Task: estimate the HSE result for TiNi5 (F-43m).
Answer: conventional cell volume (Z = 4) 273.0 Å³

Task: estimate the LDA result for trigonal Cd8S7Se (P3m1).
Answer: conventional cell volume (16 atoms) 386.0 Å³

Task: estimate the PET-OMat-S (machine-learned potential) result for tetragonal Ti3W2Zn (P4/mmm).
Answer: conventional cell volume 96.27 Å³ and number of formula units Z 1

Task: estimate the BEEF-vdW result for orthorhombic Sc2InN3 (Immm).
Answer: conventional cell volume 145.3 Å³ and number of atoms in the cell 12

Q: What does r²SCAN give for triclinic Ca5IrZn4 (P-1)?
A: The conventional cell volume (20 atoms) is 504.0 Å³.

Task: estimate the GGA-PBEsol result for trigonal LaAlPbGe (P3m1).
Answer: conventional cell volume 207.9 Å³ and number of atoms in the cell 8

Q: What does r²SCAN give for tetragonal perovskite barium metatitanate?
A: The conventional cell volume is 64.90 Å³, the number of atoms in the cell is 5 and the volume per atom is 12.98 Å³.

Q: What does r²SCAN give for monoclinic Ni5Cu2 (C2/m) (remark: doubtful)?
A: The conventional cell volume (Z = 2) is 150.5 Å³.